DFT results

r2SCAN+rVV10 run on ZrAs2Se [P4mm] finished: exfoliation energy = 20.4 meV/Å², exfoliation energy = 67 meV/atom, layer states at Fermi level = 0.16 per eV per atom, layer step in vacuum level = 0.15 eV, layer thickness between outermost nuclei = 3.33 Å
DFT-r2SCAN run on Ta-Pd-Ag-Hg compound Ta2Pd4AgHg2 [C2/m] (remark: doubtful: it includes the strain energy of another functional's geometry) finished: energy of mixing from Ta2Pd4Hg3 and Ta2Pd4Ag3 in the C2/m structure = 3.235 meV/atom
r2SCAN+rVV10 run on BaYbCdSbP [Cmc21] finished: interband ε2 (0.5 eV) = 7.4, interband ε2 (0.75 eV) = 6.6, interband ε2 (1 eV) = 4.5, interband ε2 (1.25 eV) = 2.8, interband ε2 (1.5 eV) = 3.3, interband ε2 (2 eV) = 5.2
r2SCAN+U run on Sr16Ni15FeO48 (strontium nickel iron oxide) [Cm] (remark: the magnetic order is undecided) finished: largest atomic moment = 1.82 μB, magnetisation = 0.02 T, lead of parallel spins over the best other order = 0.0 meV per magnetic atom
DFT-r2SCAN run on Pt-Cu-Au compound Pt2CuAu [R-3m] finished: elastic constant (C11) = 344 GPa, elastic constant (C12) = 164 GPa, elastic constant (C13) = 153 GPa, elastic constant (C33) = 281 GPa, elastic constant (C44) = 32.9 GPa, elastic constant (C14) = 11.2 GPa
DFT-r2SCAN run on BaNb4O6 (barium niobium oxide) [P4/mmm], V_Ba^{0} defect, barium chemical potential at its upper limit finished: unrelaxed formation energy = 4.98 eV, change of net moment = 0.0 μB
DFT-r2SCAN run on Ti-Nb-Cu compound TiNbCu [P21/m] finished: quadrupole coupling size (Nb) = 69.2 MHz, highest NQR line (Nb) = 11.5 MHz, field gradient Vzz (Cu) = 2.78 ×10²¹ V/m², field gradient's asymmetry (Cu) = 0.41, quadrupole coupling size (Cu) = 14.8 MHz, highest NQR line (Cu) = 7.60 MHz
DFT-HSE06 run on scandium niobate (ScNbO4) [Pnc2], Nb_Sc defect (remark: further charges may be stable) finished: transition level above valence band (+2/+1) = 3.67 eV, transition level below conduction band (+2/+1) = 1.25 eV, transition level above valence band (+1/-1) = 4.32 eV, transition level below conduction band (+1/-1) = 0.60 eV, transition level above valence band (-1/-2) = 4.60 eV
DFT-r2SCAN run on LiThAlSi2 (lithium thorium aluminum silicide) [I-4m2] finished: field gradient Vzz (Li) = -0.08 ×10²¹ V/m², field gradient's asymmetry (Li) = 0.00, quadrupole coupling size (Li) = 0.073 MHz, highest NQR line (Li) = 0.037 MHz, field gradient Vzz (Th) = 22.5 ×10²¹ V/m², field gradient's asymmetry (Th) = 0.00
r2SCAN with HSE06 band edges run on Ca2ZnN2 (calcium zinc nitride) [I4/mmm], Li_Zn defect finished: transition level above valence band (0/-1) = 0.07 eV, transition level below conduction band (0/-1) = 1.57 eV
DFT-HSE06 run on A15 V3Pt [Pm-3n] finished: formation energy = -0.53 eV per atom
r2SCAN+rVV10 run on Rb2NbTe2S [P-1] finished: nearest neighbours (Nb–S) = 2.36 Å, nearest neighbours (Nb–Te) = 2.62 Å, nearest neighbours (Rb–S) = 3.43 Å
DFT-r2SCAN run on KSF5 [Cc] finished: calculated band gap = 6.03 eV
DFT-r2SCAN run on h-ZrRuP [P-62m] finished: volume = 15.2 Å³ per atom
DFT-r2SCAN run on Hf2V4Zn3C3 (hafnium vanadium zinc carbide) [C2/c] finished: states at Fermi level with spin-orbit coupling = 0.44 per eV per atom, cohesive energy with spin-orbit coupling = 5.42 eV/atom
r2SCAN+rVV10 run on BaGa2Sb2 (barium gallium antimonide) [Pnma] finished: formation energy = -0.66 eV per atom
DFT-HSE06 run on wurtzite CdO [P63mc] finished: lattice thermal conductivity in its best direction at 300 K by the Boltzmann equation in HSE06 = 24.52 W/(m K)
DFT-r2SCAN run on Li-Zn-Al compound Li5Zn2Al2 [P-3m1] finished: interband ε2 (3 eV) = 18, interband ε2 (5 eV) = 3.4
DFT-r2SCAN run on iridium pernitride (IrN2) [P21/c], at a temperature of 600 K finished: lattice thermal conductivity = 50 W/(m K), isotopically pure lattice thermal conductivity = 51 W/(m K), lattice thermal conductivity in 100 nm grains = 24 W/(m K), lattice thermal diffusivity = 13 mm²/s, isochoric heat capacity = 3.88 MJ/(m³ K), heat capacity weighted anharmonic linewidth percent of frequency = 0.69
DFT (LDA) run on Mg2Zn2Se3Te [Pm] finished: electron effective mass = 0.12 electron masses
DFT-r2SCAN run on CsKTi2O12I2 [C2], (001) biaxial strain, ε_∥ = +2.4%, ε_⊥ = 0 finished: energy relative to the unstrained cell = 6.345 meV/atom, mean in-plane stress, positive in tension = 2.800 GPa
r2SCAN+SOC run on Bi2GeSe4 [R3m], n-type conduction (remark: The undoped crystal's own electrons and holes change the coefficient by 10 μV/K or more up to 10¹⁹ per cm³ at 300 K, up to 10²⁰ at 600 K and up to 10²⁰ at 900 K, and the second set's often at heavier doping and lower temperature too. Those values, of which some even have their sign reversed, hang on the overlap, and on giving electrons and holes the same relaxation time. r2SCAN can close a real gap. HSE06 gives these bands a gap of 0.03 eV) finished: highest power factor over relaxation time (with a coefficient of at least 100 microvolt per K, 900 K) = 36 ×10¹⁰ W/(m K² s)
DFT-r2SCAN run on Sc-Zn-Sn compound Sc6ZnSn2 [P-62m] finished: formation energy = -0.52 eV per atom
r2SCAN+rVV10 run on NiAl (110)/Ge2Sb2Te5 (0001) (remark: this method failed a lab check: work of separation) finished: work of separation = 0.71 J/m²